Simulation summary

Ti5Sn4 (#193); r2SCAN; shear modulus 68 GPa; elastic modulus (E) 171 GPa
IrTe2 (P-3m1); r2SCAN; λe-ph 0.91; share of the total EPC constant due to the three lowest-frequency phonon branches 66 %; Tc 5.0 K; anisotropic Tc 5.1 K; McMillan superconducting critical temperature 5.3 K; Tc^AD 5.6 K
Cs2Ag2VTe4 (#21); r²SCAN+rVV10; calculated Eg (insulating spin channel) 1.40 eV
LiPr2(CN2)2F3 (#15), at 300 K; r2SCAN; lattice thermal conductivity along the a axis within a single 100 nm grain 1.9 W/m-K; grain-interior phonon thermal conductivity parallel to b at 100 nm grain size 1.9 W/m-K; intragrain lattice thermal conductivity along c for a grain size of 100 nm 1.9 W/m-K